crystal, symmetry, case, functional, remark, result
cubic CsPbCl₃, -, hole carriers, HSE06+SOC, -, Seebeck coefficient at 900 K (doping 1e+18 per cm³) 419 μV/K; Seebeck coefficient at 900 K (doping 1e+19 per cm³) 230 μV/K; Seebeck coefficient at 900 K (doping 1e+20 per cm³) 90 μV/K
BaSrGaNbO₆, "F4̄3m, No. 216", superlattice with 1/1 periodicity, HSE06 hybrid DFT, doubtful, mean electron effective mass 1.25 m_e